Simulation summary

formula; space group; system; functional; average volume per atom [A^3/atom]
GaBNP; P3m1, trigonal; -4.5% biaxial strain in the (10-10) plane; PET-OMat-S (machine-learned potential); 11.2